formula & functional & remark & result \\
\hline
cubic AlAs (100) covered by P-AuBr (001), lattice match 2 & r²SCAN+rVV10 with HSE06 band edges & - & valence band offset (AuBr relative to AlAs) -1.33 eV; conduction band offset (AuBr relative to AlAs) -0.806 eV \\
I4/mmm Ba2SnO4(001) on P63/mmc K3P(0001) & r²SCAN+rVV10 with HSE06 band edges & - & valence band offset (Ba₂SnO₄ relative to K₃P) -2.52 eV; conduction band offset (Ba₂SnO₄ relative to K₃P) 1.03 eV \\
cubic KZnF₃ (110) covered by rhombohedral GaF₃ (101̄4) & r²SCAN+rVV10 with HSE06 band edges & - & valence band offset (GaF₃ relative to KZnF₃) -2.19 eV; conduction band offset (GaF₃ relative to KZnF₃) -0.804 eV \\
cubic InAs (110) covered by chalcopyrite AgAlTe₂ (110) & r²SCAN+rVV10 with dielectric-dependent hybrid r²SCAN band edges & not checked against measurements & valence band offset (AgAlTe₂ relative to InAs) -0.31 eV; conduction band offset (AgAlTe₂ relative to InAs) 1.68 eV \\
tetragonal Ba₂OTe (001) covered by X₁-La₂SiO₅ (100) & r²SCAN+rVV10 with HSE06 band edges & - & valence band offset (La₂SiO₅ relative to Ba₂OTe) -2.55 eV; conduction band offset (La₂SiO₅ relative to Ba₂OTe) 1.28 eV \\
tetragonal ZnSnAs₂ (110) covered by zinc-blende BeTe (110), lattice match 4 & r²SCAN+rVV10 with dielectric-dependent hybrid r²SCAN band edges & this method missed its lab check & valence band offset (BeTe relative to ZnSnAs₂) -0.69 eV; conduction band offset (BeTe relative to ZnSnAs₂) 1.41 eV \\
fluorite CaF₂ (111) covered by 4H-CdBr₂ (0001) [4H polytype] & r²SCAN+rVV10 with HSE06 band edges & - & valence band offset (CdBr₂ relative to CaF₂) 1.56 eV; conduction band offset (CdBr₂ relative to CaF₂) -4.04 eV \\
Ia-3 Mg3P2(110) on R-3m TlSbTe2(10-11) & r²SCAN+rVV10 with HSE06 band edges & - & valence band offset (Mg₃P₂ relative to TlSbTe₂) -1.17 eV \\